First-principles data

[r2SCAN] Ga2ZnAg2Mg4 in P-1: elastic constant C11 = 92.1 GPa, elastic constant C12 = 48.9 GPa, elastic constant C13 = 46.2 GPa, elastic constant C22 = 105 GPa, elastic constant C23 = 38.3 GPa, elastic constant C33 = 88.0 GPa
[GFN1-xTB (tight binding)] BAl6P6As in R3m: volume per atom = 20.1 Å^3/atom
[r2SCAN+U] K2Cu2NiF6 in C2/m: ΔE_hull = 209 meV per atom, volumetric mass density = 3.88 g/cm^3
[optB88-vdW] PbCaC4N4S4 in C2: conduction-band effective mass = 0.84 m_e